Simulation summary

Crystal	Space group	Functional	Result
tetragonal SrRu4P3	P4/mmm, no. 123	r2SCAN	DOS at the Fermi level 0.64 per eV per atom
monoclinic Co2(TeO3)Cl2	P21/m, no. 11	HSE06	largest magnitude of the magnetisation integrated over one Co-centred atomic sphere 2.60 μB